{"compound": "orthorhombic Ag₂ZnCl₄", "space_group": "Aem2", "method": "PBEsol", "energy relative to the ordered I-4 structure [meV atom⁻¹]": 29.58}